Simulation summary

C6H6AgClN4O4 [P-1, #2] | r²SCAN+rVV10 | unit cell volume 473.0 Å³ | number of formula units Z 2 | volume per atom 10.75 Å³